DFT results

* Zr6NiSn2H10 in P-62c: DFT (r2SCAN) shortest Ni–H distance 1.67 Å, distance between nearest hydrogen atoms 2.09 Å, shortest Zr–H distance 2.09 Å, shortest Sn–H distance 2.94 Å
* AlPO4 in P6_3mc, hexagonal: DFT (r2SCAN) shortest P–O distance 1.52 Å, shortest Al–O distance 1.72 Å
* ScMgGa in P6_3/mmc, hexagonal: DFT (r2SCAN) shortest Mg–Ga distance 2.64 Å, shortest Sc–Ga distance 3.10 Å
* Rb2TlCo2F7 in Imm2: r²SCAN+U shortest Co–F distance 2.03 Å, shortest Rb–F distance 2.83 Å, shortest Tl–F distance 2.90 Å
* V3Co4Zn in P4/mmm, tetragonal: DFT (r2SCAN) shortest V–Co distance 2.47 Å, shortest Co–Zn distance 2.51 Å
* Na3Tm2BiSe6 in C2/m: r²SCAN+rVV10 shortest Tm–Se distance 2.83 Å, shortest Bi–Se distance 2.92 Å, shortest Na–Se distance 2.94 Å
* Ga5Ge in Cmmm: DFT (r2SCAN) distance between nearest gallium atoms 2.78 Å, shortest Ga–Ge distance 2.80 Å
* Zr4Ni2H9 in P-1, triclinic: DFT (r2SCAN) shortest Ni–H distance 1.59 Å, shortest Zr–H distance 2.02 Å, distance between nearest hydrogen atoms 2.08 Å
* Au5Zn4Al in P4/mmm, tetragonal: DFT (r2SCAN) shortest Au–Al distance 2.72 Å, shortest Au–Zn distance 2.72 Å
* CdIn4P4S in R3m: r²SCAN+rVV10 shortest Cd–P distance 2.50 Å, shortest In–S distance 2.50 Å, shortest In–P distance 2.53 Å
* Mg3MnN3 in P6_3/mmc, hexagonal: DFT (r2SCAN) shortest Mn–N distance 1.76 Å, shortest Mg–N distance 2.12 Å
* Cs2Mg3Br8 in C2/m, monoclinic: r²SCAN+rVV10 shortest Mg–Br distance 2.64 Å, shortest Cs–Br distance 3.49 Å
* K2NaSb in P6_3/mmc, hexagonal: r²SCAN+rVV10 shortest Na–Sb distance 3.22 Å, distance between nearest potassium atoms 3.59 Å
* Mg7Si8O22(O2) in C2/m, monoclinic: DFT (r2SCAN) distance between nearest oxygen atoms 1.57 Å, shortest Si–O distance 1.59 Å, shortest Mg–O distance 1.97 Å
* K2HgNpO6 in C2/m, monoclinic: DFT (r2SCAN) shortest Np–O distance 1.88 Å, shortest Hg–O distance 2.10 Å, shortest K–O distance 2.81 Å
* LaMgAl11O19 in P6_3mc, hexagonal: DFT (r2SCAN) shortest Al–O distance 1.77 Å, shortest Mg–O distance 1.91 Å, shortest La–O distance 2.65 Å